Simulation summary

[r2SCAN] Sr3Mn3W2O12 (space group C2): unit-cell volume = 497.2 Å³, number of atoms in the cell = 40
[HSE06] trigonal InSnSbO₆ (space group P312): unit-cell volume = 109.6 Å³, number of formula units Z = 1